DFT results

orthorhombic In1 Ni1 Pd4 in Cmmm, no. 65, pressure: 1.5 GPa / PBEsol+DMFT / largest lasting moment of a d shell in the paramagnet: 0.751 μB / largest instantaneous moment of a d shell: 1.052 μB
SrAuZnGa2 in I-4m2 / r²SCAN / interband ε2 (3 eV): 9.0 / interband ε2 (5 eV): 5.7
monoclinic Bi1 O6 Pb2 Sc1 in P2_1/c, no. 14, (010) surface, 5.8 Å thick / DFT-LDA / surface ionization energy: 5.59 eV
Th3P4-type La3Te4 / vdW-DF3-opt2 / formation energy: -1.64 eV/atom
Mg2Cd3S3Se2 in R3m / PET-OMat-S (machine-learned potential) (remark: without LO-TO splitting) / highest zone-center phonon: 347 cm-1
WMo2Mn5B2 in P4/mbm / r²SCAN / sizes of spin moments (with spin-orbit coupling, W): 0.59 μB / net spin moment (with spin-orbit coupling): 0.70 μB per formula unit
ScNiCuSi2 in I-4m2 / r²SCAN / mean Bader charge (Sc): 1.61 e / mean Bader charge (Ni): -0.54 e / mean Bader charge (Cu): -0.35 e / mean Bader charge (Si): -0.36 e
orthorhombic Ga9 Ir2 Y3 in Immm, no. 71 / r²SCAN / states at the Fermi level: 0.25 per eV per atom
monoclinic zinc pyroarsenate in C2/c, no. 15, N dopant on an O site, site (0.13, 0.5, 0.77), multiplicity 8, Wyckoff letter f / r²SCAN with HSE06 band edges / zero phonon line (electron capture at charge 0): 2.35 eV / relaxation energy (electron capture at charge 0): 0.94 eV / mean phonon energy (electron capture at charge 0): 66 meV / lower bound on the Huang Rhys factor (electron capture at charge 0): 14.2
monoclinic C12H12O6P2Pb in C2/c, no. 15 / HSE / calculated band gap: 5.36 eV
tetragonal Ni1 O6 Rh1 Sr2 in I4/m, no. 87 / r²SCAN+U / calculated least direct gap: 0.60 eV
I4/mmm Cs2HgO2(001) on P42/mnm MgF2(100) / r²SCAN+rVV10 / work of separation: 0.15 J/m² / shortest distance across: 3.31 Å / interface dipole: -0.21 eV